HSE run on TlPbCo2Br8 (R-3) finished: largest sphere-integrated Co moment magnitude = 2.61 μB, largest sphere-integrated Br moment magnitude = 0.11 μB
HSE run on Sr2MnNbO6 (No. 12) finished: largest sphere-integrated Mn moment magnitude = 3.30 μB
HSE run on AgBe2Cl6 (C2/c) finished: largest sphere-integrated Ag moment magnitude = 0.40 μB, largest sphere-integrated Cl moment magnitude = 0.14 μB
HSE run on ThB12H12 (No. 9) finished: largest sphere-integrated Th moment magnitude = 0.47 μB
HSE run on Li5CrCl8 (No. 65) finished: largest sphere-integrated Cr moment magnitude = 2.78 μB
HSE run on SmCrTeO6 (No. 163) (remark: 4f moments left out) finished: largest sphere-integrated Cr moment magnitude = 2.45 μB
HSE run on RbLiIrCl6 (No. 149) finished: largest sphere-integrated Ir moment magnitude = 0.59 μB
HSE run on HfTa2Te6 (No. 12) finished: largest sphere-integrated Ta moment magnitude = 0.44 μB
HSE run on Ca3Mn2Ge3O12 (I41/a) finished: largest sphere-integrated Mn moment magnitude = 3.37 μB
HSE run on Rb3Ag2FeF9 (No. 164) finished: largest sphere-integrated Fe moment magnitude = 4.09 μB, largest sphere-integrated Ag moment magnitude = 0.28 μB, largest sphere-integrated F moment magnitude = 0.11 μB
HSE run on AgCo2F6 (No. 2) finished: largest sphere-integrated Co moment magnitude = 2.64 μB, largest sphere-integrated Ag moment magnitude = 0.58 μB
HSE run on KPbCuCl6 (No. 5) finished: largest sphere-integrated Cu moment magnitude = 0.67 μB, largest sphere-integrated Pb moment magnitude = 0.18 μB, largest sphere-integrated Cl moment magnitude = 0.17 μB